First-principles data

## NaTiS$_{2}$ [R-3m], j: 0.0, double counting: fixed, kelvin: 600
PBEsol+DMFT at 600 K with J = 0 eV and a fixed double counting, paramagnetic results
mass enhancement by DMFT: 1.4
electronic heat capacity coefficient γ by DMFT, per formula unit: 12.8 mJ/(mol K²)
paramagnet's largest lasting local moment along one axis by DMFT: 0.3 μB
largest instantaneous local moment along one axis by DMFT: 1.44 μB

## C14 TiCr2 [P63/mmc]
PBEsol+DMFT at 600 K, paramagnetic results
mass enhancement by DMFT: 1.2
electronic heat capacity coefficient γ by DMFT, per formula unit: 4.9 mJ/(mol K²)
instantaneous local moment by DMFT: 1.98 μB
lasting local moment by DMFT: 0.1 μB
paramagnet's gap by DMFT: 0.0 eV

## 4H hexagonal perovskite BaRhO$_{3}$
PBEsol+DMFT at 600 K, paramagnetic results
mass enhancement by DMFT: 1.5
electronic heat capacity coefficient γ by DMFT, per formula unit: 22.3 mJ/(mol K²)
largest instantaneous local moment along one axis by DMFT: 1.38 μB
paramagnet's largest lasting local moment along one axis by DMFT: 0.4 μB
paramagnet's gap by DMFT: 0.0 eV